Compound  Space group  Functional  Unit-cell volume [Å³]  Number of atoms in the cell  Volume per atom [Å³]
Y2PtN2  I4/mmm  r2SCAN  150.2  10  15.02